Computed values

yttrium iridium indium silicide Y2Ir5InSi2 (P4/mbm) / DFT (r2SCAN) / 5p orbital population per In atom (occupied states) 2.3 / centroid of the occupied In 5p PDOS (EF = 0) -3.61 eV / 3p orbital population per Si atom (occupied states) 2.7 / centroid of the occupied Si 3p PDOS (EF = 0) -5.17 eV
La7Fe2Bi3 intermetallic (Cmmm) / r²SCAN+rVV10 / 5d orbital population per La atom (occupied states) 2.2 / centroid of the occupied La 5d PDOS (EF = 0) -2.08 eV / 4f orbital population per La atom (occupied states) 0.2 / centroid of the occupied La 4f PDOS (EF = 0) -1.44 eV / 3d orbital population per Fe atom (occupied states) 7.0 / centroid of the occupied Fe 3d PDOS (EF = 0) -1.92 eV
LaMgAgZn (F-43m) / DFT (r2SCAN) / 3d orbital population per Zn atom (occupied states) 10 / centroid of the occupied Zn 3d PDOS (EF = 0) -7.18 eV
Y2MnPt3Ga4 (P-4m2) / DFT (r2SCAN) / 4d orbital population per Y atom (occupied states) 1.9 / centroid of the occupied Y 4d PDOS (EF = 0) -2.62 eV / 3d orbital population per Mn atom (occupied states) 5.5 / centroid of the occupied Mn 3d PDOS (EF = 0) -3.11 eV / 5d orbital population per Pt atom (occupied states) 9.0 / centroid of the occupied Pt 5d PDOS (EF = 0) -3.80 eV
K2Cu3(SeO3)4 (P-1) / r²SCAN+U / 2p orbital population per O atom (occupied states) 5.0 / O 2p-band center vs. VBM (occupied states) -2.86 eV
Ba6Sr2Pd intermetallic (Fm-3m) / DFT (r2SCAN) / 5p orbital population per Ba atom (occupied states) 6.0 / centroid of the occupied Ba 5p PDOS (EF = 0) -14.66 eV / 4d orbital population per Pd atom (occupied states) 9.7 / centroid of the occupied Pd 4d PDOS (EF = 0) -3.20 eV
rhodium niobium germanide Rh2NbGe (I4/mmm) / DFT (r2SCAN) / 4d orbital population per Rh atom (occupied states) 8.3 / centroid of the occupied Rh 4d PDOS (EF = 0) -3.17 eV / 4d orbital population per Nb atom (occupied states) 4.1 / centroid of the occupied Nb 4d PDOS (EF = 0) -3.41 eV / 4s orbital population per Ge atom (occupied states) 1.3 / centroid of the occupied Ge 4s PDOS (EF = 0) -10.03 eV
rubidium lithium copper chloride Rb2LiCuCl4 (Fddd) / r²SCAN+rVV10 / 4p orbital population per Rb atom (occupied states) 6.0 / Rb 4p-band center vs. VBM (occupied states) -11.01 eV / 3d orbital population per Cu atom (occupied states) 9.9 / Cu 3d-band center vs. VBM (occupied states) -0.60 eV / 3p orbital population per Cl atom (occupied states) 5.7 / Cl 3p-band center vs. VBM (occupied states) -3.66 eV
NH4MoO3(IO3) (Pna21) / r²SCAN+U / 5p orbital population per I atom (occupied states) 2.2 / I 5p-band center vs. VBM (occupied states) -4.89 eV / 2p orbital population per O atom (occupied states) 4.8 / O 2p-band center vs. VBM (occupied states) -2.14 eV
Ti2Ni2RhIrGa2 (P-4m2) / DFT (r2SCAN) / 3d orbital population per Ti atom (occupied states) 2.8 / Ti 3d-band center vs. VBM (occupied states) -2.78 eV / 3d orbital population per Ni atom (occupied states) 8.8 / Ni 3d-band center vs. VBM (occupied states) -2.60 eV / 4d orbital population per Rh atom (occupied states) 8.3 / Rh 4d-band center vs. VBM (occupied states) -3.37 eV
cesium tin sulfide Cs4SnS4 (P42/nmc) / r²SCAN+rVV10 / 5p orbital population per Cs atom (occupied states) 6.0 / Cs 5p-band center vs. VBM (occupied states) -7.75 eV / 5s orbital population per Sn atom (occupied states) 1.1 / Sn 5s-band center vs. VBM (occupied states) -7.66 eV / 5p orbital population per Sn atom (occupied states) 2.1 / 3p orbital population per S atom (occupied states) 5.1
cesium tungsten selenide Cs2WSe4 (Pnma) / r²SCAN+rVV10 / 5p orbital population per Cs atom (occupied states) 6.0 / Cs 5p-band center vs. VBM (occupied states) -7.68 eV / 5d orbital population per W atom (occupied states) 4.7 / 4p orbital population per Se atom (occupied states) 4.6 / Se 4p-band center vs. VBM (occupied states) -1.73 eV
SrPd2GeSb (P4/nmm) / DFT (r2SCAN) / 5s orbital population per Sb atom (occupied states) 1.6 / centroid of the occupied Sb 5s PDOS (EF = 0) -9.81 eV / 5p orbital population per Sb atom (occupied states) 3.8 / centroid of the occupied Sb 5p PDOS (EF = 0) -3.21 eV
Ti2PdPtCu2In2 (P-4m2) / DFT (r2SCAN) / 3d orbital population per Cu atom (occupied states) 9.7 / centroid of the occupied Cu 3d PDOS (EF = 0) -3.21 eV / 5s orbital population per In atom (occupied states) 1.2 / centroid of the occupied In 5s PDOS (EF = 0) -6.73 eV / 5p orbital population per In atom (occupied states) 2.7 / centroid of the occupied In 5p PDOS (EF = 0) -3.38 eV
gold tin antimonide Au3SnSb3 (P-1) / r²SCAN+rVV10 / 5s orbital population per Sb atom (occupied states) 1.8 / centroid of the occupied Sb 5s PDOS (EF = 0) -9.28 eV / 5p orbital population per Sb atom (occupied states) 3.3 / centroid of the occupied Sb 5p PDOS (EF = 0) -3.35 eV
C10H8CaF4O6 (C2/c) / r²SCAN+rVV10 / 2p orbital population per F atom (occupied states) 5.2 / F 2p-band center vs. VBM (occupied states) -5.70 eV